DFT results

| formula | space group | functional | volume of the conventional unit cell [Å³] | number of atoms in the cell |
|---|---|---|---|---|
| Mn2Ag3Al | P4mm, tetragonal | DFT-PBEsol | 91.48 | 6 |